DFT results

| Crystal | Space group | System | Theory | Result |
|---|---|---|---|---|
| β-Si3N4 | P63/m | Mg on Si's site next to Mg on Si's site | HSE06 | binding energy E_b (positive means attraction) for (Mg_Si–Mg_Si)^{2-} from Mg_Si^{1-} + Mg_Si^{1-} 0.25 eV; binding energy E_b (positive means attraction) for (Mg_Si–Mg_Si)^{3-} from Mg_Si^{2-} + Mg_Si^{1-} -0.66 eV |
| monoclinic zirconia | P2_1/c, monoclinic | Nb–Hf complex (Nb_Zr–Hf_Zr) | HSE06 | binding energy E_b (positive means attraction) for Fermi level at the host's own trapped hole's level 0.01 eV; binding energy E_b (positive means attraction) for Fermi level in the middle of the gap 0.01 eV; binding energy E_b (positive means attraction) for Fermi level at the conduction band minimum 0.01 eV; binding energy E_b (positive means attraction) for neutral defects 0.00 eV |